Calculated properties

CHf4O (#10) by DFT-r2SCAN => elastic Debye temperature θD 365.2 K
HfN2Sc (#166) by DFT-PBEsol => elastic Debye temperature θD 654.5 K
FrLuTe2 (#194) by DFT-PBEsol => elastic Debye temperature θD 154.9 K
C2HfV2 (#71) by DFT-PBEsol => elastic Debye temperature θD 607.7 K